First-principles data

DFT (r2SCAN) gives Ni3Pt7 [R-3m] (remark: the magnetic order is undecided) a total magnetic moment per formula unit of 4.06 μB.